Calculated properties

crystal, space group, method, result
AlCa2Si, #38, r2SCAN, "electrons per atom (filled shells, Al 3p) 2.9; band centre from the Fermi level (filled shells, Al 3p) -1.94 eV; electrons per atom (filled shells, Si 3p) 3.8; band centre from the Fermi level (filled shells, Si 3p) -2.03 eV"
NbTa5, #65, HSE06, lowest optical phonon at the zone centre (negative if imaginary) 73.59 cm⁻¹